At the r2SCAN meta-GGA level, LaTe2 (P4/nmm) shows a conventional cell volume of 194.0 Å³ and a number of atoms in the cell of 6.

According to CHGNet 0.3.0 (machine-learned potential), ZrSi2O6 (C222) has a conventional cell volume (18 atoms) of 316.5 Å³ and a volume per atom of 17.59 Å³.

At the rev-vdW-DF2 level, GeSb2Se2Te2 (R3m) shows a conventional cell volume (hexagonal axes) of 598.1 Å³ and a number of formula units Z of 3.

At the DFT (PBE) level, SeMoO₆ (P4/mmm, tetragonal) shows a conventional cell volume of 107.0 Å³ and a number of formula units Z of 1.

At the r²SCAN+rVV10 level, pentacalcium fluoride triphosphate (P6₃/m, hexagonal) shows a conventional cell volume (42 atoms) of 514.9 Å³ and a volume per atom of 12.26 Å³.

According to r²SCAN+rVV10, Cr₂GeTe₃ (P2₁/m, monoclinic) has a conventional cell volume (48 atoms) of 1206 Å³.

According to HSE06 hybrid DFT, BaPt2In (R-3m) has a conventional cell volume (hexagonal axes, Z = 3) of 311.9 Å³ and a volume per atom of 25.99 Å³.

According to PET-OMAD-S (machine-learned potential), In₇P₃Bi₂Sb₂ (R3m, rhombohedral) has a conventional cell volume (hexagonal axes) of 1311 Å³ and a number of formula units Z of 3.

According to r²SCAN+rVV10, CsLi2Bi (Pmmn) has a conventional cell volume (8 atoms) of 263.5 Å³.

At the r²SCAN+SOC level, Ba₄Pd₂CuAuP₄ (Imm2, orthorhombic) shows a conventional cell volume of 586.8 Å³ and a number of atoms in the cell of 24.

At the DFT (PBEsol) level, Al₃P₂As (P3m1, trigonal) shows a conventional cell volume (6 atoms) of 127.5 Å³.

At the MACE-MPA-0 (machine-learned potential) level, Nb₄ZnC₂As (P6̄m2, hexagonal) shows a conventional cell volume (Z = 1) of 118.0 Å³.

At the DFT-LDA level, Ti₃S₅Te (P31m, trigonal) shows a conventional cell volume (9 atoms) of 169.3 Å³ and a volume per atom of 18.81 Å³.

At the DFT (PBE) level, WC-type NbN (P-6m2) shows a conventional cell volume of 21.73 Å³ and a number of formula units Z of 1.

At the DFT (PBEsol) level, Ba₂Cd₃Ag (R3̄m, rhombohedral) shows a conventional cell volume (hexagonal axes) of 500.4 Å³ and a number of atoms in the cell of 18.

At the r²SCAN+U level, K₂CuHgF₆ (I4/m, tetragonal) shows a conventional cell volume of 306.8 Å³ and a number of atoms in the cell of 20.

At the r2SCAN meta-GGA level, Ti₃RhCo₄Ir₄ (P2/m, monoclinic) shows a conventional cell volume of 160.4 Å³ and a number of atoms in the cell of 12.

According to SevenNet-0 (machine-learned potential), TiNb₂Co₈Al (Fmm2, orthorhombic) has a conventional cell volume of 1182 Å³, a number of atoms in the cell of 96 and a volume per atom of 12.31 Å³.

According to DFT (PBEsol), WSnSi (Cm, monoclinic) has a conventional cell volume of 391.5 Å³ and a number of formula units Z of 8.

According to HISS, Ti₆PdPt (Pm3̄, cubic) has a conventional cell volume (Z = 1) of 126.0 Å³.

At the DFT (PBEsol) level, TiPdGe (P6̄m2, hexagonal) shows a conventional cell volume (3 atoms) of 45.17 Å³.

At the r²SCAN+rVV10 level, RhSbS₄ (C2/m, monoclinic) shows a conventional cell volume of 249.1 Å³, a number of atoms in the cell of 12 and a volume per atom of 20.76 Å³.

At the PET-OMat-S (machine-learned potential) level, Sc₅AsTe₅ (C2/m, monoclinic) shows a conventional cell volume (Z = 2) of 582.6 Å³ and a volume per atom of 26.48 Å³.

According to r2SCAN meta-GGA, Ba₃InN (Pm3̄m, cubic) has a conventional cell volume (5 atoms) of 175.4 Å³.